Calculated properties

Ca2YW2O12As (#88)
functional: r2SCAN+rVV10
conventional cell volume (72 atoms): 887.0 Å³

ZrCa6O8 (#225)
functional: r²SCAN
conventional cell volume: 868.8 Å³
number of atoms in the cell: 60

Ca2SnO4 (calcium orthostannate) (#55)
functional: vdW-DF-cx
conventional cell volume: 184.5 Å³
number of formula units Z: 2

spinel SiGe2N4
functional: MACE-MPA-0 (machine-learned potential)
conventional cell volume (Z = 8): 537.2 Å³

rock-salt NbC (Fm-3m)
functional: r²SCAN
conventional cell volume (Z = 4): 90.02 Å³

PbPdTi (#216)
functional: r2SCANh
conventional cell volume: 243.6 Å³
number of atoms in the cell: 12

ScHoO2Cl2 (#51)
functional: r2SCAN+rVV10
conventional cell volume: 195.6 Å³
number of atoms in the cell: 12

PbAl4Co5 (#123)
functional: AM05
conventional cell volume: 123.1 Å³
number of formula units Z: 1

HfPtZn (Cmcm)
functional: r²SCAN
conventional cell volume (Z = 4): 204.4 Å³

Zr15PbO32 (#1)
functional: PBE0
conventional cell volume: 566.4 Å³
number of atoms in the cell: 48
volume per atom: 11.80 Å³

CsCl-type RhHf
functional: PBEsol
conventional cell volume (Z = 1): 34.01 Å³
volume per atom: 17.00 Å³

LuTiTaO6 (Pna21)
functional: HSE06
conventional cell volume (Z = 4): 411.1 Å³
volume per atom: 11.42 Å³

Ca4SeTe3 (Cmmm)
functional: PET-OMAD-S (machine-learned potential)
conventional cell volume: 474.1 Å³
number of formula units Z: 2
volume per atom: 29.63 Å³

BiAlCa2O6 (#225)
functional: r²SCAN
conventional cell volume (Z = 4): 481.5 Å³

V6Fe4Ca3O24 (#2)
functional: r2SCAN+U
conventional cell volume (37 atoms): 495.4 Å³

CuAu-ordered GaAlN2 (P-4m2)
functional: revPBE+D3(BJ)
conventional cell volume: 43.23 Å³
number of formula units Z: 1

Sn3SiGe (#74)
functional: SOGGA
conventional cell volume: 572.7 Å³
number of atoms in the cell: 20
volume per atom: 28.63 Å³

Sc2Cu2Sr3O5S2 (#139)
functional: r²SCAN
conventional cell volume (Z = 2): 429.2 Å³

Ca2Ba2Sb2Te (#19)
functional: r2SCAN+rVV10
conventional cell volume: 1008 Å³
number of formula units Z: 4

AlCu3ScO6 (#160)
functional: MACE-MPA-0 (machine-learned potential)
conventional cell volume (hexagonal axes, 33 atoms): 372.3 Å³

Co3Mn4Sc2C3 (#15)
functional: r²SCAN
conventional cell volume (Z = 4): 551.5 Å³

LuAu2 (P6/mmm)
functional: r²SCAN
conventional cell volume (Z = 1): 61.55 Å³

DyAsTe (#62)
functional: r²SCAN
conventional cell volume (Z = 4): 302.5 Å³

SiSn (#194)
functional: GFN1-xTB (tight binding)
conventional cell volume: 217.9 Å³
number of atoms in the cell: 8
volume per atom: 27.23 Å³

PtNi2Co3 (P4/mmm)
functional: EAM (force field)
conventional cell volume: 69.61 Å³
number of formula units Z: 1

FeY5 (#12)
functional: r²SCAN
conventional cell volume (12 atoms): 352.1 Å³
volume per atom: 29.34 Å³

K3P4F3 (#10)
functional: r2SCAN+rVV10
conventional cell volume: 184.6 Å³
number of formula units Z: 1
volume per atom: 18.46 Å³

Zr4ScN4 (#87)
functional: r²SCAN
conventional cell volume: 241.2 Å³
number of formula units Z: 2

Zr3Ti3B2S4 (P-6m2)
functional: r²SCAN
conventional cell volume: 185.3 Å³
number of atoms in the cell: 12

C10H13NO2S (P-1)
functional: r2SCAN+rVV10
conventional cell volume (54 atoms): 501.7 Å³

Be3HgO4 (I-42m)
functional: PBE+D3(BJ)
conventional cell volume (16 atoms): 144.7 Å³

Sn2ZnAg2Sc4 (#164)
functional: r²SCAN
conventional cell volume: 189.5 Å³
number of formula units Z: 1